{"compound": "MgZnTe2", "space_group": "P3m1", "method": "LDA", "unit cell volume [Å³]": 363.2, "number of formula units Z": 3}
{"compound": "Y2O2BrI", "space_group": "P4mm", "method": "LDA", "unit cell volume [Å³]": 123.3, "number of formula units Z": 1}